{"compound": "Sb3AsS6", "space_group": "Pmc21", "system": "(010) surface plane, S-terminated, with As, S, S and Sb beneath, from the bulk band edges", "method": "r2SCAN+rVV10", "surface electron affinity [eV]": 5.43}
{"compound": "Ga2AlP3", "space_group": "Cc", "system": "(010) surface plane, 17.3 Å thick film", "method": "SCAN", "surface electron affinity [eV]": 4.25}
{"compound": "ordered Sb2S1.5Se1.5", "system": "free-standing 2D crystal, ε_biax = +1% in plane", "method": "DFT (r2SCAN)", "remark": "doubtful", "electron affinity [eV]": 4.47}
{"compound": "RbIrTe2", "space_group": "R-3m", "system": "(11-20) surface, 8.2 Å film", "method": "hybrid DFT (HSE06)", "surface electron affinity [eV]": 2.80}